Computed values

At the r2SCAN+rVV10 level, Cs₂MnSnSe₄ (space group No. 70) shows a size of the spin moment per manganese atom with spin-orbit interaction included of 4.28 μB.